N4Sc2Ti3 in P-3m1, #164 by vdW-DF3-opt1 (remark: doubtful) → density of states within about 0.2 eV of the Fermi level 0.430 states/eV per atom
Os/ZnS(110) by r2SCAN → interface energy 2.34 J/m²
GeSiS4 in I-4 by r2SCAN → lowest optical phonon at the zone centre (negative if imaginary) 112.3 cm⁻¹, mean lattice thermal conductivity at 300 K 9.447 W/(m K), lattice thermal conductivity across the c axis at 300 K 8.277 W/(m K), lattice thermal conductivity along the c axis at 300 K 11.79 W/(m K), mean lattice thermal conductivity at 300 K with a single isotope of each element 9.669 W/(m K)
C2H7Cl2MnNO2 in C2/c, #15 by r2SCAN with spin–orbit coupling → magnetic anisotropy constant 0.069 MJ/m³, magnetic anisotropy energy 0.072 meV per magnetic atom
C18H17ClN2O2 in P-1, #2 by HSE06 → calculated least direct gap 2.60 eV, calculated band gap with spin-orbit coupling 2.57 eV
MgSi in P2_1/m, #11 by r2SCAN → states at the Fermi level 0.19 per eV per atom
rock-salt GeSe in Fm-3m, holes by r2SCAN with spin–orbit coupling (remark: The undoped crystal's own electrons and holes change the coefficient by 10 μV/K or more up to 10¹⁸ per cm³ at 300 K, up to 10¹⁹ at 600 K and up to 10¹⁹ at 900 K, and the second set's often at heavier doping and lower temperature too. Those values hang on the gap, and on giving electrons and holes the same relaxation time. r2SCAN usually makes a gap too narrow. HSE06 gives these bands a gap of 0.14 eV) → highest power factor over relaxation time (with a coefficient of at least 100 microvolt per K, 300 K) 3.1 ×10¹⁰ W/(m K² s)
Li3O10V5 in P-1, #2 by HSE06 → calculated least direct gap 2.40 eV
MnSe in P4/nmm, #129 by r2SCAN+rVV10 → mean Bader charge (Mn) 1.02 e, mean Bader charge (Se) -1.02 e
CaCoH6Na in F-43m, #216 by LDA → lowest optical phonon at the zone centre (negative if imaginary) 195.8 cm⁻¹, mean electronic relative permittivity 4.371, long-wavelength refractive index (mean over directions) 2.091, birefringence (extraordinary less ordinary index) 0.000
O2Ti in Pn-3m, #224 by r2SCAN → formation energy -3.10 eV/atom [experiment: O2Ti (phase not stated): formation enthalpy = -218 kcal/mol (291 K, crystalline)]
PtS2 in R-3m, #166 by r2SCAN+rVV10 → formation energy -0.41 eV/atom [experiment: PtS2 (CdI2 type, P-3m1): formation enthalpy = -26.7 kcal/mol, or -0.386 eV/atom (298 K)]